DFT results

| crystal | symmetry | system | theory | magnetization M [μB/atom] |
|---|---|---|---|---|
| Mo7Ni3O20 | #65 | - | r2SCAN+U | 0.07 |
| RhRuNi | #12 | - | r²SCAN | 0.00 |
| Ti3Ca2O8 | #12 | - | r2SCAN+U | 0.00 |
| InYS3 | #19 | - | r²SCAN | 0.00 |
| TiVMoMn | F-43m | - | r²SCAN | 0.37 |
| rock-salt AgCl | #225 | - | r2SCAN+rVV10 | 0.00 |
| SnTiBa2O6 | #225 | - | r²SCAN | 0.00 |
| CrHf2N3 | #71 | (001) surface plane, 9.2 Å film | N12 | 0.40 |